{"compound": "PbZrO3 (100) (Pbam)/BN (110) (F-43m) stack", "method": "r2SCAN+rVV10 with HSE06 band edges", "valence offset (film less substrate) [eV]": 1.79, "conduction offset (film less substrate) [eV]": -0.47}
{"compound": "GaP (110) (F-43m)/BaS (100) (Fm-3m) stack", "method": "r2SCAN+rVV10 with HSE06 band edges", "valence offset (film less substrate) [eV]": 0.425, "conduction offset (film less substrate) [eV]": -0.428}
{"compound": "Y2SiO5 (10-1) (C2/c)/MgSe2 (100) (Pa-3) stack", "method": "r2SCAN+rVV10 with HSE06 band edges", "valence offset (film less substrate) [eV]": -3.18, "conduction offset (film less substrate) [eV]": 0.713}
{"compound": "Pnma LaAsTe(100) on Fm-3m CaS(100), fit 2", "method": "r2SCAN+rVV10 with HSE06 band edges", "valence offset (film less substrate) [eV]": 2.76, "conduction offset (film less substrate) [eV]": -0.178}